* CeOTe (space group P3m1, trigonal): PET-OMat-S (machine-learned potential) cell volume (9 atoms) 228.6 Å³, volume per atom 25.40 Å³
* zirconium nitride ZrN (space group P6₃/mmc, hexagonal): r2SCAN+rVV10 volume of the unit cell (Z = 4) 96.08 Å³
* AlB₃P₄ (space group P4̄3m, cubic): LAK volume of the conventional unit cell (8 atoms) 112.2 Å³, volume per atom 14.02 Å³
* GeMg₁₈S₁₃Se₆ (space group R3, rhombohedral): r2SCAN+rVV10 unit cell volume (hexagonal axes) 2108 Å³, number of formula units Z 3, volume per atom 18.49 Å³
* α-N₄Si₃ (space group P31c, trigonal): r2SCAN volume of the unit cell (Z = 4) 292.6 Å³, volume per atom 10.45 Å³
* SeSiZr (space group P4/nmm, tetragonal): PBEsol (remark: doubtful) cell volume V (Z = 2) 108.3 Å³
* intermetallic InTaNi₂ (space group P4/mmm, tetragonal): PBEsol cell volume V 59.08 Å³, number of formula units Z 1
* intermetallic Mo₃Rh (space group Fm3̄m, cubic): HSE06 unit cell volume (16 atoms) 240.5 Å³
* α-cristobalite SiO2 (space group P41212): PBE unit cell volume (12 atoms) 184.4 Å³, volume per atom 15.36 Å³
* intermetallic YMnNi₄ (space group F4̄3m, cubic): PET-OMat-S (machine-learned potential) unit cell volume 330.0 Å³, number of atoms in the cell 24, volume per atom 13.75 Å³
* Ag₂HgI₂S (space group Cmc2₁, orthorhombic): r2SCAN+rVV10 volume of the unit cell (24 atoms) 735.6 Å³
* D022 Al₃Nb: r2SCAN unit-cell volume 126.1 Å³, number of formula units Z 2, volume per atom 15.76 Å³
* cesium silver telluride CsAg₅Te₃ (space group P4₂/mnm, tetragonal): r2SCAN volume of the conventional unit cell (36 atoms) 1009 Å³, volume per atom 28.02 Å³
* calcium magnesium fluoride CaMg₂F₆ (space group P6₃/mcm, hexagonal): r2SCAN cell volume (18 atoms) 226.6 Å³
* intermetallic ZrZn (space group Pnma, orthorhombic): r2SCAN unit cell volume 149.1 Å³, number of atoms in the cell 8
* intermetallic La₄Zn₄Mg₃In (space group Pm, monoclinic): r2SCAN volume of the conventional unit cell (12 atoms) 303.0 Å³
* intermetallic RhCuAl₂ (space group C2/m, monoclinic): PW91 conventional cell volume (8 atoms) 112.5 Å³
* Hf₃N₈Si₃ (space group Imm2, orthorhombic): LDA volume of the conventional unit cell (Z = 2) 303.5 Å³
* alpha-IrV (space group Cmmm, orthorhombic): r2SCAN+D4 unit cell volume (8 atoms) 107.8 Å³
* Ta10Si6C (space group P-31m): PET-OMat-S (machine-learned potential) unit cell volume (17 atoms) 260.2 Å³
* ordered Ga₀.₅Al₀.₅As (space group P2/m, monoclinic): SCAN volume of the conventional unit cell 187.1 Å³, number of atoms in the cell 8
* Zr2GeAs3 (space group P-4m2): SG4 unit cell volume (Z = 1) 110.3 Å³
* M-GdNbO₄: r2SCAN cell volume (Z = 4) 304.7 Å³, volume per atom 12.70 Å³
* Al₃As₂Ga₂P₃ (space group Imm2, orthorhombic): GFN1-xTB (tight binding) unit cell volume 439.1 Å³, number of atoms in the cell 20
* HgK₂Po (space group Fm3̄m, cubic): r2SCAN+rVV10 cell volume V (Z = 4) 576.2 Å³, volume per atom 36.01 Å³
* RbMgAuTe2 (space group Cmme): PBEsol conventional cell volume (20 atoms) 657.3 Å³, volume per atom 32.86 Å³
* intermetallic ScFe₆Ga₆ (space group Immm, orthorhombic): r2SCAN conventional cell volume (26 atoms) 359.8 Å³
* As₄BeSi₂Sr (space group I4̄, tetragonal): r2SCAN unit cell volume (16 atoms) 365.4 Å³, volume per atom 22.83 Å³
* gallium indium oxide GaInO₃ (space group Cm, monoclinic): PBEsol unit cell volume 239.7 Å³, number of formula units Z 4, volume per atom 11.98 Å³
* beryllium zinc sulfide BeZnS₂ (space group Cm, monoclinic): r2SCAN volume of the unit cell (Z = 4) 269.5 Å³
* AlGa₃N₂P₂ (space group P1, triclinic): PBEsol (remark: doubtful: it relaxed to a cell whose proportions differ from the given one's by over 8%) volume of the conventional unit cell 121.5 Å³, number of formula units Z 1, volume per atom 15.19 Å³
* Ge₅MoRh₄ (space group P4/mmm, tetragonal): PET-OMat-S (machine-learned potential) unit cell volume 146.8 Å³, number of formula units Z 1, volume per atom 14.69 Å³